{"compound": "Ni1 Ta2", "space_group": "Fmmm, #69", "method": "r2SCAN", "volume-normalised absorption cross-section of a small spherical particle in water over 400–700 nm [μm²/μm³]": 16, "volume-normalised absorption cross-section of a small spherical particle in water over 700–1350 nm [μm²/μm³]": 3.5}
{"compound": "Sc2ZrAg", "space_group": "P4/mmm", "method": "r2SCAN", "volume-normalised absorption cross-section of a small spherical particle in water over 400–700 nm [μm²/μm³]": 20, "volume-normalised absorption cross-section of a small spherical particle in water over 700–1350 nm [μm²/μm³]": 5.3}
{"compound": "Ga1 Rh1 Zr1", "space_group": "P6₃/mmc, #194", "method": "r2SCAN", "volume-normalised absorption cross-section of a small spherical particle in water over 400–700 nm [μm²/μm³]": 15, "volume-normalised absorption cross-section of a small spherical particle in water over 700–1350 nm [μm²/μm³]": 5.4}
{"compound": "Ag1 In2 Y3", "space_group": "P3̄m1, #164", "method": "r2SCAN", "volume-normalised absorption cross-section of a small spherical particle in water over 400–700 nm [μm²/μm³]": 16, "volume-normalised absorption cross-section of a small spherical particle in water over 700–1350 nm [μm²/μm³]": 4.9}
{"compound": "ScInGa2", "space_group": "P4/mmm", "method": "r2SCAN", "volume-normalised absorption cross-section of a small spherical particle in water over 400–700 nm [μm²/μm³]": 12, "volume-normalised absorption cross-section of a small spherical particle in water over 700–1350 nm [μm²/μm³]": 3.6}
{"compound": "Ir1 Si1 Zr2", "space_group": "P2₁/m, #11", "method": "r2SCAN", "volume-normalised absorption cross-section of a small spherical particle in water over 400–700 nm [μm²/μm³]": 16, "volume-normalised absorption cross-section of a small spherical particle in water over 700–1350 nm [μm²/μm³]": 5.4}
{"compound": "Al2 Pd1 Rh2 Zn1 Zr3", "space_group": "Amm2, #38", "method": "r2SCAN", "volume-normalised absorption cross-section of a small spherical particle in water over 400–700 nm [μm²/μm³]": 13, "volume-normalised absorption cross-section of a small spherical particle in water over 700–1350 nm [μm²/μm³]": 4.6}
{"compound": "Ge2 Hf2 Ir1", "space_group": "C2/m, #12", "method": "r2SCAN", "volume-normalised absorption cross-section of a small spherical particle in water over 400–700 nm [μm²/μm³]": 11, "volume-normalised absorption cross-section of a small spherical particle in water over 700–1350 nm [μm²/μm³]": 4.8}
{"compound": "Cu1 Rh3 Sn4 Sr2", "space_group": "P4̄m2, #115", "method": "r2SCAN", "volume-normalised absorption cross-section of a small spherical particle in water over 400–700 nm [μm²/μm³]": 31, "volume-normalised absorption cross-section of a small spherical particle in water over 700–1350 nm [μm²/μm³]": 5.7}
{"compound": "Am2 O6 Y1", "space_group": "Immm, #71", "method": "r2SCAN", "volume-normalised absorption cross-section of a small spherical particle in water over 400–700 nm [μm²/μm³]": 11, "volume-normalised absorption cross-section of a small spherical particle in water over 700–1350 nm [μm²/μm³]": 17}
{"compound": "Ga3 Np1", "space_group": "Pm3̄m, #221", "method": "r2SCAN", "volume-normalised absorption cross-section of a small spherical particle in water over 400–700 nm [μm²/μm³]": 12, "volume-normalised absorption cross-section of a small spherical particle in water over 700–1350 nm [μm²/μm³]": 3.9}
{"compound": "Y2Cu3GaAl4", "space_group": "P-4m2", "method": "r2SCAN", "volume-normalised absorption cross-section of a small spherical particle in water over 400–700 nm [μm²/μm³]": 15, "volume-normalised absorption cross-section of a small spherical particle in water over 700–1350 nm [μm²/μm³]": 7.4}
{"compound": "Cu5 In7 La1", "space_group": "Imm2, #44", "method": "r2SCAN", "volume-normalised absorption cross-section of a small spherical particle in water over 400–700 nm [μm²/μm³]": 12, "volume-normalised absorption cross-section of a small spherical particle in water over 700–1350 nm [μm²/μm³]": 3.1}
{"compound": "B1 In1 Zr3", "space_group": "Pm3̄m, #221", "method": "r2SCAN", "volume-normalised absorption cross-section of a small spherical particle in water over 400–700 nm [μm²/μm³]": 8.4, "volume-normalised absorption cross-section of a small spherical particle in water over 700–1350 nm [μm²/μm³]": 2.6}
{"compound": "Cu3 Ga4 In1 La2", "space_group": "P4̄m2, #115", "method": "r2SCAN", "volume-normalised absorption cross-section of a small spherical particle in water over 400–700 nm [μm²/μm³]": 17, "volume-normalised absorption cross-section of a small spherical particle in water over 700–1350 nm [μm²/μm³]": 6.7}
{"compound": "Au4 Ga4 Sr3", "space_group": "Immm, #71", "method": "r2SCAN", "volume-normalised absorption cross-section of a small spherical particle in water over 400–700 nm [μm²/μm³]": 29, "volume-normalised absorption cross-section of a small spherical particle in water over 700–1350 nm [μm²/μm³]": 5.0}
{"compound": "Ba2 P1 Pd6 Pt1", "space_group": "C2/m, #12", "method": "r2SCAN", "volume-normalised absorption cross-section of a small spherical particle in water over 400–700 nm [μm²/μm³]": 17, "volume-normalised absorption cross-section of a small spherical particle in water over 700–1350 nm [μm²/μm³]": 5.9}
{"compound": "Sc4CN", "space_group": "P2/m", "method": "r2SCAN", "volume-normalised absorption cross-section of a small spherical particle in water over 400–700 nm [μm²/μm³]": 17, "volume-normalised absorption cross-section of a small spherical particle in water over 700–1350 nm [μm²/μm³]": 9.8}
{"compound": "Dy1 Ge2 Rh1", "space_group": "Immm, #71", "method": "r2SCAN", "volume-normalised absorption cross-section of a small spherical particle in water over 400–700 nm [μm²/μm³]": 14, "volume-normalised absorption cross-section of a small spherical particle in water over 700–1350 nm [μm²/μm³]": 6.6}
{"compound": "Au3 Mg2 Pd4", "space_group": "C2/m, #12", "method": "r2SCAN", "volume-normalised absorption cross-section of a small spherical particle in water over 400–700 nm [μm²/μm³]": 21, "volume-normalised absorption cross-section of a small spherical particle in water over 700–1350 nm [μm²/μm³]": 5.2}
{"compound": "Hf2 Mn1 Si2", "space_group": "P4/mbm, #127", "method": "r2SCAN", "volume-normalised absorption cross-section of a small spherical particle in water over 400–700 nm [μm²/μm³]": 14, "volume-normalised absorption cross-section of a small spherical particle in water over 700–1350 nm [μm²/μm³]": 4.7}
{"compound": "Ba2 In1 Zn2", "space_group": "Cmmm, #65", "method": "r2SCAN", "volume-normalised absorption cross-section of a small spherical particle in water over 400–700 nm [μm²/μm³]": 31, "volume-normalised absorption cross-section of a small spherical particle in water over 700–1350 nm [μm²/μm³]": 6.8}
{"compound": "Co1 Ga5 Ti1", "space_group": "P4/mmm, #123", "method": "r2SCAN", "volume-normalised absorption cross-section of a small spherical particle in water over 400–700 nm [μm²/μm³]": 11, "volume-normalised absorption cross-section of a small spherical particle in water over 700–1350 nm [μm²/μm³]": 5.8}
{"compound": "Ga4 Ir3 La2 Ni1", "space_group": "P4̄m2, #115", "method": "r2SCAN", "volume-normalised absorption cross-section of a small spherical particle in water over 400–700 nm [μm²/μm³]": 15, "volume-normalised absorption cross-section of a small spherical particle in water over 700–1350 nm [μm²/μm³]": 5.8}
{"compound": "Hf1 Ir6 Zr1", "space_group": "P4/mmm, #123", "method": "r2SCAN", "volume-normalised absorption cross-section of a small spherical particle in water over 400–700 nm [μm²/μm³]": 10, "volume-normalised absorption cross-section of a small spherical particle in water over 700–1350 nm [μm²/μm³]": 5.0}
{"compound": "Ru₂P (diruthenium phosphide)", "space_group": "Pnma, #62", "method": "r2SCAN", "volume-normalised absorption cross-section of a small spherical particle in water over 400–700 nm [μm²/μm³]": 12, "volume-normalised absorption cross-section of a small spherical particle in water over 700–1350 nm [μm²/μm³]": 3.5}
{"compound": "Ag2 Ba3 Sn7", "space_group": "Cmmm, #65", "method": "r2SCAN", "volume-normalised absorption cross-section of a small spherical particle in water over 400–700 nm [μm²/μm³]": 20, "volume-normalised absorption cross-section of a small spherical particle in water over 700–1350 nm [μm²/μm³]": 4.8}
{"compound": "Hf5 N4", "space_group": "I4/m, #87", "method": "r2SCAN", "volume-normalised absorption cross-section of a small spherical particle in water over 400–700 nm [μm²/μm³]": 19, "volume-normalised absorption cross-section of a small spherical particle in water over 700–1350 nm [μm²/μm³]": 4.6}
{"compound": "Al9 La1 Pt2", "space_group": "I4₁/amd, #141", "method": "r2SCAN", "volume-normalised absorption cross-section of a small spherical particle in water over 400–700 nm [μm²/μm³]": 11, "volume-normalised absorption cross-section of a small spherical particle in water over 700–1350 nm [μm²/μm³]": 3.2}
{"compound": "Au1 Pt1 Sb4", "space_group": "P2₁/c, #14", "method": "r2SCAN", "volume-normalised absorption cross-section of a small spherical particle in water over 400–700 nm [μm²/μm³]": 9.3, "volume-normalised absorption cross-section of a small spherical particle in water over 700–1350 nm [μm²/μm³]": 3.1}
{"compound": "Ba2ScPd4Sn3", "space_group": "P-4m2", "method": "r2SCAN", "volume-normalised absorption cross-section of a small spherical particle in water over 400–700 nm [μm²/μm³]": 26, "volume-normalised absorption cross-section of a small spherical particle in water over 700–1350 nm [μm²/μm³]": 7.6}
{"compound": "Al1 Ca1 Ge1 Pt2", "space_group": "P4/nmm, #129", "method": "r2SCAN", "volume-normalised absorption cross-section of a small spherical particle in water over 400–700 nm [μm²/μm³]": 31, "volume-normalised absorption cross-section of a small spherical particle in water over 700–1350 nm [μm²/μm³]": 5.6}